Simulation summary

r2SCAN gives EuPd (space group No. 63) an energy above the convex hull of 0.0 meV/atom, a cohesive energy per atom of 3.85 eV/atom, a DOS(E$_{F}$) of 0.87 per eV per atom, a bare linear specific-heat coefficient γ$_{b}$ of 4.10 mJ/(mol K²) and a theoretical density of 8.64 g/cc.
r2SCAN predicts that YRu$_{4}$Ge$_{6}$ (space group No. 121) has an energy above the convex hull of 62 meV/atom, a cohesive energy per atom of 5.21 eV/atom, a DOS(E$_{F}$) of 0.61 per eV per atom, a bare linear specific-heat coefficient γ$_{b}$ of 15.7 mJ/(mol K²) and a theoretical density of 8.08 g/cc.
r2SCAN gives Y$_{2}$Rh$_{3}$AuGe$_{4}$ (space group No. 115) an energy above the convex hull of 82 meV/atom, a cohesive energy per atom of 5.13 eV/atom, a DOS(E$_{F}$) of 0.52 per eV per atom, a bare linear specific-heat coefficient γ$_{b}$ of 12.3 mJ/(mol K²), a theoretical density of 8.96 g/cc and an E$_{form}$ (SOC) of -0.788 eV/atom.
r2SCAN gives Ca2Ni7P4 (space group Pmn21) an energy above the convex hull of 0.0 meV/atom, a cohesive energy per atom of 4.66 eV/atom, a DOS(E$_{F}$) of 0.55 per eV per atom, a bare linear specific-heat coefficient γ$_{b}$ of 17.0 mJ/(mol K²) and a theoretical density of 5.93 g/cc.
r2SCAN gives Fe$_{2}$NiIr (space group No. 47) an energy above the convex hull of 73 meV/atom, a cohesive energy per atom of 5.37 eV/atom, a DOS(E$_{F}$) of 0.70 per eV per atom, a bare linear specific-heat coefficient γ$_{b}$ of 6.64 mJ/(mol K²), a theoretical density of 12 g/cc and an E$_{form}$ (SOC) of -0.090 eV/atom.
r2SCAN predicts that Y$_{2}$ZnInAl (space group No. 11) has an energy above the convex hull of 92 meV/atom, a cohesive energy per atom of 3.62 eV/atom, a DOS(E$_{F}$) of 0.53 per eV per atom, a bare linear specific-heat coefficient γ$_{b}$ of 6.30 mJ/(mol K²) and a theoretical density of 5.43 g/cc.
r2SCAN predicts that InSn4 (space group Immm) has an energy above the convex hull of 193 meV/atom, a cohesive energy per atom of 2.90 eV/atom, a DOS(E$_{F}$) of 0.44 per eV per atom, a bare linear specific-heat coefficient γ$_{b}$ of 5.15 mJ/(mol K²), a theoretical density of 7.18 g/cc and an E$_{form}$ (SOC) of 0.198 eV/atom.
r2SCAN gives cubic antiperovskite AgMn3N an energy above the convex hull of 0.0 meV/atom, a cohesive energy per atom of 3.79 eV/atom, a DOS(E$_{F}$) of 0.25 per eV per atom, a bare linear specific-heat coefficient γ$_{b}$ of 2.95 mJ/(mol K²) and a theoretical density of 7.31 g/cc.